Simulation summary

HSE06 gives tetragonal potassium aluminum tetrafluoride (KAlF₄) (P4/mbm, tetragonal) a theoretical least direct gap of 9.69 eV.
HSE06 predicts that tetragonal Li₂BaSnS₄ (I-42m, tetragonal) has a theoretical least direct gap of 3.51 eV. In experiments on it, the band gap is 3.07 eV (tetragonal).
HSE06 predicts that TlBeF3 (P-62m) has a theoretical least direct gap of 5.62 eV.
HSE06 gives monoclinic BaCaSi₂N₄ (P2₁, monoclinic) a theoretical least direct gap of 4.23 eV.
r2SCAN+U predicts that Cs2KCeI6 (I4/m) has a theoretical least direct gap of 2.11 eV.
r2SCAN gives trigonal LiGd₄O₂N₃ (P3m1, trigonal) a theoretical least direct gap of 1.17 eV.
HSE06 predicts that trigonal BaMg₂Sb₂ (P-3m1, trigonal) has a theoretical least direct gap of 2.11 eV and a theoretical band gap with spin-orbit coupling of 1.14 eV.
HSE06 gives monoclinic KBa₃MgSb₃ (Pm, monoclinic) a theoretical least direct gap of 1.35 eV and a density of 4.28 g/cm³.